First-principles data

r²SCAN+rVV10 run on a-C61H26Si13 (density 2.072 g/cm³) (remark: a learned potential made the glass) finished: isotropic pressure = 2.5 GPa
r²SCAN+rVV10 run on a-B39H35N26 (density 1.960 g/cm³) (remark: a learned potential made the glass) finished: isotropic pressure = 6.2 GPa
r²SCAN+rVV10 run on amorphous B46Si40C14 at 2.492 g/cm³ (remark: a learned potential made the glass) finished: isotropic pressure = -2.1 GPa